calcium dihydride (CaH₂) [P4₂/mnm, no. 136] by HSE06 => unit-cell volume (Z = 2) 94.56 Å³
Ga8Se5S3 [Cm] by r2SCAN+D3(BJ) => unit-cell volume 749.9 Å³, number of formula units Z 2
C₆H₁₆Ga₂Cl₄N₂ [P1̄, no. 2] by PET-OMAD-S+D3(BJ) (machine-learned potential) => unit-cell volume (30 atoms) 325.4 Å³
Ba2InO3Cl [P4/nmm] by SevenNet-0 (machine-learned potential) => unit-cell volume 281.7 Å³, number of formula units Z 2